{"formula": "Au2InSbSn2", "sg": "P-4m2, tetragonal", "xc": "HSE06", "unit-cell volume [Å³]": 151.7, "number of formula units Z": 1}
{"formula": "double perovskite Ba2MgO6W", "sg": "Fm-3m, cubic", "xc": "r2SCAN", "unit-cell volume (Z = 4) [Å³]": 537.4}
{"formula": "GeNiPtSi", "sg": "Pm, monoclinic", "xc": "PET-OMat-S (machine-learned potential)", "unit-cell volume [Å³]": 115.7, "number of atoms in the cell": 8, "volume per atom [Å³]": 14.47}
{"formula": "MnNi4Sb3Y2", "sg": "P-4m2, tetragonal", "xc": "r2SCAN", "unit-cell volume [Å³]": 182.0, "number of formula units Z": 1}
{"formula": "Al3Cu2Rh", "sg": "P-3m1, trigonal", "xc": "r2SCAN", "unit-cell volume [Å³]": 78.24, "number of atoms in the cell": 6}
{"formula": "Hg6TeS5", "sg": "P1", "xc": "PET-OMAD-S+D3(BJ) (machine-learned potential)", "unit-cell volume [Å³]": 271.5, "number of atoms in the cell": 12}
{"formula": "AsGe2La4Ni4P", "sg": "Imm2, orthorhombic", "xc": "r2SCAN", "unit-cell volume (24 atoms) [Å³]": 492.4, "volume per atom [Å³]": 20.52}
{"formula": "CdF6RbY", "sg": "P312, trigonal", "xc": "r2SCAN+D3(BJ)-ATM+SOC", "unit-cell volume [Å³]": 176.5, "number of atoms in the cell": 9}
{"formula": "Cu2RuW", "sg": "P4/mmm, tetragonal", "xc": "r2SCAN", "unit-cell volume [Å³]": 52.77, "number of atoms in the cell": 4}
{"formula": "cubic spinel Ga2O4Zn", "xc": "r2SCAN+rVV10", "unit-cell volume [Å³]": 573.4, "number of formula units Z": 8}
{"formula": "CoCrSi2", "sg": "P21", "xc": "MACE-MPA-0 (machine-learned potential)", "unit-cell volume [Å³]": 92.61, "number of atoms in the cell": 8}
{"formula": "MgN5Ti2V2", "sg": "C2/m, monoclinic", "xc": "r2SCAN", "unit-cell volume (Z = 2) [Å³]": 186.0, "volume per atom [Å³]": 9.300}
{"formula": "AsBi2S", "sg": "R-3m, rhombohedral", "xc": "r2SCAN+rVV10", "unit-cell volume (hexagonal axes) [Å³]": 309.6, "number of formula units Z": 3}
{"formula": "Pt4S2Se3Te3", "sg": "Cm, monoclinic", "xc": "r2SCAN+D3(BJ)", "unit-cell volume (24 atoms) [Å³]": 519.0}
{"formula": "LaSeTeTl", "sg": "P3m1, trigonal", "xc": "r2SCAN+rVV10", "unit-cell volume (4 atoms) [Å³]": 139.4}
{"formula": "Ag15CuCd8Ge8Se32", "sg": "P1", "xc": "HSEsol", "unit-cell volume (64 atoms) [Å³]": 1631, "volume per atom [Å³]": 25.48}
{"formula": "Si3V5", "sg": "I4/mcm, tetragonal", "xc": "RPBE", "unit-cell volume (Z = 4) [Å³]": 425.6}
{"formula": "BiS6Sc3", "sg": "C2/c, monoclinic", "xc": "r2SCAN+rVV10", "unit-cell volume (40 atoms) [Å³]": 918.4, "volume per atom [Å³]": 22.96}
{"formula": "Mg6Sn2Sr", "sg": "P4/mmm, tetragonal", "xc": "r2SCAN", "unit-cell volume (Z = 1) [Å³]": 232.2, "volume per atom [Å³]": 25.80}
{"formula": "Mo4Se5Te3", "sg": "P3m1, trigonal", "xc": "optB86b-vdW", "unit-cell volume (12 atoms) [Å³]": 266.4}
{"formula": "AlAs3In2", "sg": "Cc, monoclinic", "xc": "r2SCAN+rVV10", "unit-cell volume [Å³]": 626.9, "number of formula units Z": 4}
{"formula": "In3Ti5", "sg": "P4/mmm, tetragonal", "xc": "r2SCAN", "unit-cell volume (Z = 1) [Å³]": 151.4}
{"formula": "RuW", "sg": "Pmma, orthorhombic", "xc": "HSEsol+SOC", "unit-cell volume (4 atoms) [Å³]": 57.27}
{"formula": "NaOH", "sg": "P4/nmm", "xc": "PBE+D4", "unit-cell volume [Å³]": 66.42, "number of atoms in the cell": 6}
{"formula": "WFeIr2", "sg": "I4/mmm", "xc": "PBEsol", "unit-cell volume [Å³]": 109.8, "number of formula units Z": 2}
{"formula": "Li2MnTe2", "sg": "R3m, rhombohedral", "xc": "r2SCAN", "unit-cell volume (hexagonal axes) [Å³]": 406.1, "number of formula units Z": 3, "volume per atom [Å³]": 27.07}
{"formula": "BBaN3Sr2", "sg": "P4/mmm, tetragonal", "xc": "BEEF-vdW", "unit-cell volume (7 atoms) [Å³]": 137.4}
{"formula": "Au2In3Mg3Pt", "sg": "P-62m, hexagonal", "xc": "PBE", "unit-cell volume (Z = 1) [Å³]": 184.0}
{"formula": "Na2LiN9", "sg": "C2/m", "xc": "SevenNet-l3i5 (machine-learned potential)", "unit-cell volume (Z = 2) [Å³]": 331.9, "volume per atom [Å³]": 13.83}
{"formula": "GeTe3", "sg": "P3m1, trigonal", "xc": "r2SCAN", "unit-cell volume [Å³]": 372.4, "number of formula units Z": 3}
{"formula": "K2NbO6Sb", "sg": "Fm-3m, cubic", "xc": "PBE", "unit-cell volume [Å³]": 520.9, "number of formula units Z": 4, "volume per atom [Å³]": 13.02}
{"formula": "AlFe3Mn2", "sg": "P2/m, monoclinic", "xc": "PBEsol", "unit-cell volume [Å³]": 63.42, "number of formula units Z": 1, "volume per atom [Å³]": 10.57}